First-principles data

CsK2Ho(PO4)2 [P-3m1], holes / r²SCAN+SOC (remark: The holes are so heavy that they may hop rather than move in bands, which the calculation assumes) / Seebeck coefficient at 300 K (doping 1e+18 per cm³) 793 μV/K / Seebeck coefficient at 300 K (doping 1e+19 per cm³) 595 μV/K / Seebeck coefficient at 300 K (doping 1e+20 per cm³) 397 μV/K / Seebeck coefficient at 300 K (doping 1e+21 per cm³) 202 μV/K
yttrium fluorosulfide (YSF) [P6_3/mmc], holes in the valence band / HSE06+SOC / Seebeck coefficient at 300 K (doping 1e+18 per cm³) 497 μV/K / Seebeck coefficient at 300 K (doping 1e+19 per cm³) 305 μV/K / Seebeck coefficient at 300 K (doping 1e+20 per cm³) 155 μV/K / Seebeck coefficient at 300 K (doping 1e+21 per cm³) 46 μV/K
potassium molybdate (K2MoO4) [C2/m], holes in the valence band / HSE06+SOC / Seebeck coefficient at 300 K (doping 1e+18 per cm³) 641 μV/K / Seebeck coefficient at 300 K (doping 1e+19 per cm³) 443 μV/K / Seebeck coefficient at 300 K (doping 1e+20 per cm³) 250 μV/K / Seebeck coefficient at 300 K (doping 1e+21 per cm³) 89 μV/K
Pb3GeO5 [P21], electrons / HSE06+SOC / Seebeck coefficient at 300 K (doping 1e+18 per cm³) -484 μV/K / Seebeck coefficient at 300 K (doping 1e+19 per cm³) -288 μV/K / Seebeck coefficient at 300 K (doping 1e+20 per cm³) -113 μV/K / Seebeck coefficient at 300 K (doping 1e+21 per cm³) -34 μV/K
calcium sulfate (CaSO4) [P6_422], holes in the valence band / r²SCAN+SOC / Seebeck coefficient at 300 K (doping 1e+18 per cm³) 670 μV/K / Seebeck coefficient at 300 K (doping 1e+19 per cm³) 472 μV/K / Seebeck coefficient at 300 K (doping 1e+20 per cm³) 278 μV/K / Seebeck coefficient at 300 K (doping 1e+21 per cm³) 112 μV/K
BaAg2GeSe4 [I222], holes in the valence band / HSE06+SOC / Seebeck coefficient at 300 K (doping 1e+18 per cm³) 366 μV/K / Seebeck coefficient at 300 K (doping 1e+19 per cm³) 179 μV/K / Seebeck coefficient at 300 K (doping 1e+20 per cm³) 53 μV/K
BaIn2(P2O7)2 [C2/c], holes / r²SCAN+SOC (remark: The holes are so heavy that they may hop rather than move in bands, which the calculation assumes) / Seebeck coefficient at 300 K (doping 1e+18 per cm³) 709 μV/K / Seebeck coefficient at 300 K (doping 1e+19 per cm³) 511 μV/K / Seebeck coefficient at 300 K (doping 1e+20 per cm³) 314 μV/K / Seebeck coefficient at 300 K (doping 1e+21 per cm³) 125 μV/K
SrCuNb2O6F [I-4m2], holes in the valence band / HSE06+SOC (remark: The holes are so heavy that they may hop rather than move in bands, which the calculation assumes) / Seebeck coefficient at 300 K (doping 1e+18 per cm³) 712 μV/K / Seebeck coefficient at 300 K (doping 1e+19 per cm³) 514 μV/K / Seebeck coefficient at 300 K (doping 1e+20 per cm³) 317 μV/K / Seebeck coefficient at 300 K (doping 1e+21 per cm³) 130 μV/K
KB5O6(OH)4·2H2O [Aea2], holes in the valence band / r²SCAN+SOC (remark: The holes are so heavy that they may hop rather than move in bands, which the calculation assumes) / Seebeck coefficient at 300 K (doping 1e+18 per cm³) 712 μV/K / Seebeck coefficient at 300 K (doping 1e+19 per cm³) 514 μV/K / Seebeck coefficient at 300 K (doping 1e+20 per cm³) 316 μV/K / Seebeck coefficient at 300 K (doping 1e+21 per cm³) 124 μV/K
LiCa2SiN3 [P2_1/c], CB electrons / r²SCAN+SOC / Seebeck coefficient at 300 K (doping 1e+18 per cm³) -635 μV/K / Seebeck coefficient at 300 K (doping 1e+19 per cm³) -437 μV/K / Seebeck coefficient at 300 K (doping 1e+20 per cm³) -242 μV/K / Seebeck coefficient at 300 K (doping 1e+21 per cm³) -62 μV/K
HgCd3Te4 [P-4m2], electrons / HSE06+SOC / Seebeck coefficient at 300 K (doping 1e+18 per cm³) -172 μV/K / Seebeck coefficient at 300 K (doping 1e+19 per cm³) -54 μV/K
ilmenite AgSbO3 [R-3], electrons / HSE06+SOC / Seebeck coefficient at 300 K (doping 1e+18 per cm³) -330 μV/K / Seebeck coefficient at 300 K (doping 1e+19 per cm³) -149 μV/K / Seebeck coefficient at 300 K (doping 1e+20 per cm³) -40 μV/K
NaTmS2 [R-3m], holes / r²SCAN+SOC / Seebeck coefficient at 300 K (doping 1e+18 per cm³) 508 μV/K / Seebeck coefficient at 300 K (doping 1e+19 per cm³) 316 μV/K / Seebeck coefficient at 300 K (doping 1e+20 per cm³) 160 μV/K / Seebeck coefficient at 300 K (doping 1e+21 per cm³) 82 μV/K
lanthanum oxyorthosilicate (La2SiO5) [P2_1/c], CB electrons / r²SCAN+SOC / Seebeck coefficient at 300 K (doping 1e+18 per cm³) -587 μV/K / Seebeck coefficient at 300 K (doping 1e+19 per cm³) -393 μV/K / Seebeck coefficient at 300 K (doping 1e+20 per cm³) -228 μV/K / Seebeck coefficient at 300 K (doping 1e+21 per cm³) -121 μV/K
ZrP2 [Pnma], holes / HSE06+SOC / Seebeck coefficient at 300 K (doping 1e+21 per cm³) -1 μV/K
ZnAlPS [R3m], electrons / r²SCAN+SOC / Seebeck coefficient at 300 K (doping 1e+18 per cm³) -482 μV/K / Seebeck coefficient at 300 K (doping 1e+19 per cm³) -287 μV/K / Seebeck coefficient at 300 K (doping 1e+20 per cm³) -118 μV/K / Seebeck coefficient at 300 K (doping 1e+21 per cm³) -33 μV/K